Computed values

Calculations on ordered Mg0.5Cd0.5Ag (Fm-3m, No. 225) with DFT-r2SCAN yield a computed band gap of 0.0 eV.